Calculated properties

DFT-r2SCAN run on monoclinic MnPdSe4Ti (Cm, No. 8), evaluated at temperature T = 300 K finished: ω at 50% κ_ph accumulation = 43 cm⁻¹, ω at 90% κ_ph accumulation = 125 cm⁻¹
r2SCAN+rVV10 run on rhombohedral Br6CdLi2Pb (R3, No. 146) finished: m_n* parallel to the (001) plane = 0.88 mₑ, m_e*[001] = 1.4 mₑ
DFT-r2SCAN run on orthorhombic RhRuV6 (Cmmm, No. 65) finished: atomic volume = 13.2 Å^3/atom
r2SCAN+rVV10 run on amorphous Hf63Si31Sr6 oxynitride with 33% N (remark: a learned potential made the glass) finished: mass density = 7.356 g/cc, modulus of elasticity = 140.096 GPa, cation coordination number (mean) = 5.438, mean bond distance = 2.064 Å, formation energy per atom (E_form) = -2.779 eV/atom
DFT-HSE06 run on pyrochlore bismuth pyrotitanate finished: computed electronic band gap = 3.90 eV; vs measured: band gap 3.0 eV
DFT-r2SCAN run on Tm4HfN5 (I4/m) finished: atomic volume = 13.1 Å^3/atom
DFT-HSE06 run on tetragonal CuOScTe (P4/nmm, No. 129) finished: computed minimum direct energy gap = 1.90 eV, computed fundamental gap including spin–orbit effects = 1.20 eV, computed smallest direct gap including spin–orbit coupling (SOC) = 1.66 eV
r2SCAN+rVV10 run on triclinic C12H12Cl3FN4O3S (P1, No. 1) finished: average Bader charge of C = 0.36 e, average Bader charge of H = 0.27 e, average Bader charge of O = -1.42 e, average Bader charge of N = -1.34 e, average Bader charge of S = 3.36 e, average Bader charge of Cl = -0.20 e
r2SCAN+rVV10 run on orthorhombic GeSe6Si2 (Cmce, No. 64) finished: ρ = 4.18 g/cc, formation energy with respect to competing phases = 2 meV per atom, cohesive energy E_c = 3.76 eV/atom
DFT-r2SCAN run on orthorhombic PSTi (Immm, No. 71) finished: imaginary part of the dielectric constant due to interband transitions at 0.5 eV = 34, imaginary part of the dielectric constant due to interband transitions at 0.75 eV = 16, imaginary part of the dielectric constant due to interband transitions at 1 eV = 9.9, imaginary part of the dielectric constant due to interband transitions at 1.25 eV = 8.6, imaginary part of the dielectric constant due to interband transitions at 1.5 eV = 11, imaginary part of the dielectric constant due to interband transitions at 2 eV = 13
DFT-r2SCAN run on rhombohedral Mg2Pt3Si2 (R3m, No. 160) finished: average Bader charge of Mg = 1.64 e, average Bader charge of Pt = -1.45 e, average Bader charge of Si = 0.54 e
BEEF-vdW run on trigonal BaO8P2Ti (P-3m1, No. 164) finished: lowest zone-centre optic mode frequency (negative when imaginary) = -91.10 cm⁻¹
r2SCAN+rVV10 run on triclinic C12H8Cl3NO2S (P-1, No. 2) finished: m_e* at 17° from [10−1] = 3.3 mₑ, electron effective mass m_e* (18° off the b-axis) = 5.7 mₑ, m_e* at 16° from [1−11] = 13 mₑ
HSE06 + SOC run on ZnIn2Te4 (P-42m), holes finished: Seebeck coefficient (1e+18 cm⁻³ doping, 900 K) = 624 uV/K, Seebeck coefficient (1e+19 cm⁻³ doping, 900 K) = 430 uV/K, Seebeck coefficient (1e+20 cm⁻³ doping, 900 K) = 251 uV/K, Seebeck coefficient (1e+21 cm⁻³ doping, 900 K) = 112 uV/K
DFT-r2SCAN run on CuU2Si2O10(OH)2·6H2O (P-1) finished: electron density-of-states effective mass = 11 mₑ, effective density of states at the conduction band edge at 300 K = 9.2e+20 per cm³, splitting between the lowest CB and the next like-spin CB = 0.20 eV, ΔE from CBM to opposite-spin CBM = 0.23 eV, m*_DOS,h = 15 mₑ, effective density of states for holes at T = 300 K = 1.5e+21 per cm³
DFT-r2SCAN run on monoclinic Ga2Y2Zn3 (C2/m, No. 12) finished: occupation n_4p per Ga atom = 2.9, band center ε_4p − E_F of occupied Ga states = -2.52 eV